r²SCAN+rVV10 shifted to the HSE06 gap gives LiAuIn2Se4 (space group I-42m, tetragonal) a n∞ of 2.70, an optical permittivity ε_opt of 7.29, an index of refraction n for 589 nm light of 2.92, a birefringence in the long-wavelength limit of 0.091, a birefringence at 589 nm of 0.206 and an energy at which direct absorption first reaches 1 per micrometre of 1.19 eV.

HSE06+D3 predicts that BrI (space group Cmcm) (-1% biaxial strain in the (001) plane) (remark: doubtful) has a hole effective mass (harmonic mean over directions) of 1.443 m_e.